First-principles data

Q: What does MACE-MPA-0 (machine-learned potential) give for orthorhombic PtPdGe2 (Pmn21)?
A: The volume of the conventional unit cell (Z = 2) is 133.1 Å³ and the volume per atom is 16.63 Å³.

Q: What does B3LYP give for frankdicksonite (BaF2)?
A: The volume of the conventional unit cell (12 atoms) is 246.0 Å³ and the volume per atom is 20.50 Å³.

Q: What does HSE06+D3 give for Hf2Te3OCl4 (Cm)?
A: The volume of the conventional unit cell (20 atoms) is 525.0 Å³.

Q: What does r²SCAN give for fergusonite LaNbO4?
A: The volume of the conventional unit cell (Z = 4) is 335.8 Å³ and the volume per atom is 13.99 Å³.

Q: What does SevenNet-l3i5+D3(BJ) (machine-learned potential) give for trigonal CuAlNCl (P3m1)?
A: The volume of the conventional unit cell (Z = 1) is 54.66 Å³.

Q: What does LDA+U give for orthorhombic Pb2ZrTiO6 (Pmm2)?
A: The volume of the conventional unit cell (10 atoms) is 131.6 Å³.

Task: estimate the r²SCAN result for MnPt5Sb (P4/mmm).
Answer: volume of the conventional unit cell 118.0 Å³, number of atoms in the cell 7 and volume per atom 16.86 Å³

Q: What does r2SCAN+rVV10 give for trigonal AcF2I (P-3m1)?
A: The volume of the conventional unit cell is 191.7 Å³, the number of formula units Z is 2 and the volume per atom is 23.96 Å³.

Task: estimate the r²SCAN result for orthorhombic ScB3C3 (Pmm2).
Answer: volume of the conventional unit cell 135.5 Å³ and number of formula units Z 2

Task: estimate the r²SCAN result for tetragonal YbCrMnP2 (I-4m2).
Answer: volume of the conventional unit cell (Z = 2) 166.2 Å³

Q: What does r²SCAN give for tetragonal SrCa2Ga2 (P4/mbm)?
A: The volume of the conventional unit cell is 300.1 Å³ and the number of atoms in the cell is 10.

Q: What does r²SCAN give for Sc4Pt3Sn (P4/mmm)?
A: The volume of the conventional unit cell (8 atoms) is 150.9 Å³ and the volume per atom is 18.86 Å³.